DFT results

Within r2SCAN, monoclinic Y$_{5}$NS$_{5}$ (space group C2/m) is found to have an imaginary dielectric function ε$_{2}$ (interband only) at 0.5 eV of 1.7, an imaginary dielectric function ε$_{2}$ (interband only) at 0.75 eV of 3.6, an imaginary dielectric function ε$_{2}$ (interband only) at 1 eV of 4.6, an imaginary dielectric function ε$_{2}$ (interband only) at 1.25 eV of 3.6, an imaginary dielectric function ε$_{2}$ (interband only) at 1.5 eV of 3.2 and an imaginary dielectric function ε$_{2}$ (interband only) at 2 eV of 1.1.
Within r2SCAN, tetragonal Ta$_{4}$WIr$_{5}$ (space group P4/mmm) is found to have an imaginary dielectric function ε$_{2}$ (interband only) at 0.5 eV of 31, an imaginary dielectric function ε$_{2}$ (interband only) at 0.75 eV of 20, an imaginary dielectric function ε$_{2}$ (interband only) at 1 eV of 10, an imaginary dielectric function ε$_{2}$ (interband only) at 1.25 eV of 7.2, an imaginary dielectric function ε$_{2}$ (interband only) at 1.5 eV of 7.0 and an imaginary dielectric function ε$_{2}$ (interband only) at 2 eV of 17.
tetragonal SrCaMg (space group P4/nmm) was studied in r2SCAN, where its imaginary dielectric function ε$_{2}$ (interband only) at 0.5 eV equals 81, its imaginary dielectric function ε$_{2}$ (interband only) at 0.75 eV equals 36, its imaginary dielectric function ε$_{2}$ (interband only) at 1 eV equals 20, its imaginary dielectric function ε$_{2}$ (interband only) at 1.25 eV equals 13, its imaginary dielectric function ε$_{2}$ (interband only) at 1.5 eV equals 9.5 and its imaginary dielectric function ε$_{2}$ (interband only) at 2 eV equals 4.0.
Within r2SCAN, hexagonal SrMgRh (space group P$\bar{6}$2m) is found to have an imaginary dielectric function ε$_{2}$ (interband only) at 3 eV of 11 and an imaginary dielectric function ε$_{2}$ (interband only) at 5 eV of 3.3.
Within r2SCAN, orthorhombic Zr$_{3}$NiIr$_{2}$ZnIn$_{2}$ (space group Amm2) is found to have an imaginary dielectric function ε$_{2}$ (interband only) at 3 eV of 16 and an imaginary dielectric function ε$_{2}$ (interband only) at 5 eV of 11.
Within r2SCAN, tetragonal Ni$_{9}$GaAl$_{2}$ (space group P4/mmm) is found to have an imaginary dielectric function ε$_{2}$ (interband only) at 0.5 eV of 28, an imaginary dielectric function ε$_{2}$ (interband only) at 0.75 eV of 47, an imaginary dielectric function ε$_{2}$ (interband only) at 1 eV of 64, an imaginary dielectric function ε$_{2}$ (interband only) at 1.25 eV of 50, an imaginary dielectric function ε$_{2}$ (interband only) at 1.5 eV of 43 and an imaginary dielectric function ε$_{2}$ (interband only) at 2 eV of 24.
Within r²SCAN+rVV10, tetragonal CaScSb (space group I4/mmm) is found to have an imaginary dielectric function ε$_{2}$ (interband only) at 0.5 eV of 9.3, an imaginary dielectric function ε$_{2}$ (interband only) at 0.75 eV of 8.0, an imaginary dielectric function ε$_{2}$ (interband only) at 1 eV of 8.4, an imaginary dielectric function ε$_{2}$ (interband only) at 1.25 eV of 8.7, an imaginary dielectric function ε$_{2}$ (interband only) at 1.5 eV of 7.5 and an imaginary dielectric function ε$_{2}$ (interband only) at 2 eV of 4.0.
hexagonal La$_{3}$NiIn$_{5}$ (space group P$\bar{6}$2m) was studied in r2SCAN, where its imaginary dielectric function ε$_{2}$ (interband only) at 3 eV equals 11 and its imaginary dielectric function ε$_{2}$ (interband only) at 5 eV equals 8.0.
Within r2SCAN, orthorhombic Y$_{2}$Rh$_{3}$Sn$_{5}$ (space group Cmc2$_{1}$) is found to have an imaginary dielectric function ε$_{2}$ (interband only) at 0.5 eV of 59, an imaginary dielectric function ε$_{2}$ (interband only) at 0.75 eV of 36, an imaginary dielectric function ε$_{2}$ (interband only) at 1 eV of 22, an imaginary dielectric function ε$_{2}$ (interband only) at 1.25 eV of 16, an imaginary dielectric function ε$_{2}$ (interband only) at 1.5 eV of 17 and an imaginary dielectric function ε$_{2}$ (interband only) at 2 eV of 20.
Within r2SCAN, rhombohedral Y$_{4}$RuCu$_{2}$In (space group R$\bar{3}$m) is found to have an imaginary dielectric function ε$_{2}$ (interband only) at 0.5 eV of 65, an imaginary dielectric function ε$_{2}$ (interband only) at 0.75 eV of 54, an imaginary dielectric function ε$_{2}$ (interband only) at 1 eV of 37, an imaginary dielectric function ε$_{2}$ (interband only) at 1.25 eV of 17, an imaginary dielectric function ε$_{2}$ (interband only) at 1.5 eV of 12 and an imaginary dielectric function ε$_{2}$ (interband only) at 2 eV of 14.
Sc8As4PS3 (space group R-3m) was studied in r2SCAN, where its imaginary dielectric function ε$_{2}$ (interband only) at 3 eV equals 9.5 and its imaginary dielectric function ε$_{2}$ (interband only) at 5 eV equals 8.6.
Within r2SCAN, orthorhombic Y$_{4}$AuGa$_{3}$ (space group Pmm2) is found to have an imaginary dielectric function ε$_{2}$ (interband only) at 3 eV of 8.3 and an imaginary dielectric function ε$_{2}$ (interband only) at 5 eV of 9.8.
orthorhombic Pt$_{3}$Zn$_{2}$Ga (space group Cmmm) was studied in r2SCAN, where its imaginary dielectric function ε$_{2}$ (interband only) at 0.5 eV equals 17, its imaginary dielectric function ε$_{2}$ (interband only) at 0.75 eV equals 11, its imaginary dielectric function ε$_{2}$ (interband only) at 1 eV equals 13, its imaginary dielectric function ε$_{2}$ (interband only) at 1.25 eV equals 14, its imaginary dielectric function ε$_{2}$ (interband only) at 1.5 eV equals 12 and its imaginary dielectric function ε$_{2}$ (interband only) at 2 eV equals 10.
orthorhombic Ba$_{2}$LaIn$_{3}$ (space group Cmmm) was studied in r2SCAN, where its imaginary dielectric function ε$_{2}$ (interband only) at 0.5 eV equals 71, its imaginary dielectric function ε$_{2}$ (interband only) at 0.75 eV equals 34, its imaginary dielectric function ε$_{2}$ (interband only) at 1 eV equals 24, its imaginary dielectric function ε$_{2}$ (interband only) at 1.25 eV equals 27, its imaginary dielectric function ε$_{2}$ (interband only) at 1.5 eV equals 28 and its imaginary dielectric function ε$_{2}$ (interband only) at 2 eV equals 19.
cubic Ba$_{2}$ScInO$_{6}$ (space group Fm$\bar{3}$m) was studied in r2SCAN, where its imaginary dielectric function ε$_{2}$ (interband only) at 0.5 eV equals 11, its imaginary dielectric function ε$_{2}$ (interband only) at 0.75 eV equals 4.4, its imaginary dielectric function ε$_{2}$ (interband only) at 1 eV equals 5.5, its imaginary dielectric function ε$_{2}$ (interband only) at 1.25 eV equals 2.1, its imaginary dielectric function ε$_{2}$ (interband only) at 1.5 eV equals 0.88 and its imaginary dielectric function ε$_{2}$ (interband only) at 2 eV equals 0.32.
Within r2SCAN, tetragonal Sr$_{2}$PtCu$_{3}$As$_{4}$ (space group P$\bar{4}$m2) is found to have an imaginary dielectric function ε$_{2}$ (interband only) at 3 eV of 11 and an imaginary dielectric function ε$_{2}$ (interband only) at 5 eV of 7.5.
Within r2SCAN, Hf4RuRh3 (space group P4/mmm) is found to have an imaginary dielectric function ε$_{2}$ (interband only) at 3 eV of 10 and an imaginary dielectric function ε$_{2}$ (interband only) at 5 eV of 13.
CaNiAgGe (space group P4/nmm) was studied in r2SCAN, where its imaginary dielectric function ε$_{2}$ (interband only) at 0.5 eV equals 52, its imaginary dielectric function ε$_{2}$ (interband only) at 0.75 eV equals 39, its imaginary dielectric function ε$_{2}$ (interband only) at 1 eV equals 26, its imaginary dielectric function ε$_{2}$ (interband only) at 1.25 eV equals 18, its imaginary dielectric function ε$_{2}$ (interband only) at 1.5 eV equals 11 and its imaginary dielectric function ε$_{2}$ (interband only) at 2 eV equals 10.
hexagonal BaIn$_{3}$ (space group P6$_{3}$/mmc) was studied in r2SCAN, where its imaginary dielectric function ε$_{2}$ (interband only) at 0.5 eV equals 62, its imaginary dielectric function ε$_{2}$ (interband only) at 0.75 eV equals 44, its imaginary dielectric function ε$_{2}$ (interband only) at 1 eV equals 32, its imaginary dielectric function ε$_{2}$ (interband only) at 1.25 eV equals 25, its imaginary dielectric function ε$_{2}$ (interband only) at 1.5 eV equals 26 and its imaginary dielectric function ε$_{2}$ (interband only) at 2 eV equals 13.
V12Rh3Si (space group Pmmm) was studied in r2SCAN, where its imaginary dielectric function ε$_{2}$ (interband only) at 0.5 eV equals 114, its imaginary dielectric function ε$_{2}$ (interband only) at 0.75 eV equals 93, its imaginary dielectric function ε$_{2}$ (interband only) at 1 eV equals 74, its imaginary dielectric function ε$_{2}$ (interband only) at 1.25 eV equals 58, its imaginary dielectric function ε$_{2}$ (interband only) at 1.5 eV equals 50 and its imaginary dielectric function ε$_{2}$ (interband only) at 2 eV equals 40.
tetragonal Y$_{2}$PdGa$_{7}$ (space group P4mm) was studied in r2SCAN, where its imaginary dielectric function ε$_{2}$ (interband only) at 3 eV equals 18 and its imaginary dielectric function ε$_{2}$ (interband only) at 5 eV equals 8.2.
Within r²SCAN+rVV10, monoclinic K$_{2}$CuTe$_{2}$ (space group C2/m) is found to have an imaginary dielectric function ε$_{2}$ (interband only) at 0.5 eV of 8.8, an imaginary dielectric function ε$_{2}$ (interband only) at 0.75 eV of 14, an imaginary dielectric function ε$_{2}$ (interband only) at 1 eV of 6.4, an imaginary dielectric function ε$_{2}$ (interband only) at 1.25 eV of 10, an imaginary dielectric function ε$_{2}$ (interband only) at 1.5 eV of 1.5 and an imaginary dielectric function ε$_{2}$ (interband only) at 2 eV of 0.17.
hexagonal BaNiSbH$_{2}$ (space group P6$_{3}$/mmc) was studied in r2SCAN, where its imaginary dielectric function ε$_{2}$ (interband only) at 0.5 eV equals 8.3, its imaginary dielectric function ε$_{2}$ (interband only) at 0.75 eV equals 17, its imaginary dielectric function ε$_{2}$ (interband only) at 1 eV equals 28, its imaginary dielectric function ε$_{2}$ (interband only) at 1.25 eV equals 7.7, its imaginary dielectric function ε$_{2}$ (interband only) at 1.5 eV equals 6.5 and its imaginary dielectric function ε$_{2}$ (interband only) at 2 eV equals 8.2.
tetragonal La$_{3}$YIn$_{12}$ (space group P4/mmm) was studied in r2SCAN, where its imaginary dielectric function ε$_{2}$ (interband only) at 0.5 eV equals 53, its imaginary dielectric function ε$_{2}$ (interband only) at 0.75 eV equals 26, its imaginary dielectric function ε$_{2}$ (interband only) at 1 eV equals 43, its imaginary dielectric function ε$_{2}$ (interband only) at 1.25 eV equals 42, its imaginary dielectric function ε$_{2}$ (interband only) at 1.5 eV equals 38 and its imaginary dielectric function ε$_{2}$ (interband only) at 2 eV equals 22.